tetragonal Hf2NiRh (space group #123) by LDA -> volume of the unit cell 62.98 Å³, number of formula units Z 1, volume per atom 15.74 Å³
monoclinic Ta5Ti (space group #10) by SevenNet-l3i5 (machine-learned potential) -> cell volume (6 atoms) 108.6 Å³